Calculated properties

We ran r2SCAN+SOC on hexagonal Lu2In (P6_3/mmc, No. 194) and found that its unit cell volume (6 atoms) is 155.1 Å³ and its volume per atom is 25.84 Å³.

When TiIrPtFe (Pmmm) is calculated with DFT (r2SCAN) (remark: doubtful), the cell volume V (4 atoms) is 56.64 Å³.

When monoclinic Cd3HgS3Te (Cm, No. 8) is calculated with hybrid DFT (HSE06), the conventional cell volume is 445.3 Å³ and the number of formula units Z is 2.

When ScAlO3 (Pm-3m) is calculated with revTPSS, the unit-cell volume is 47.55 Å³ and the number of formula units Z is 1.